Computed values

Formula & Space group & Theory & Unit cell volume [Å³] & Number of atoms in the cell \\
\hline
B2NSb & P-6m2 & LDA & 58.03 & 4 \\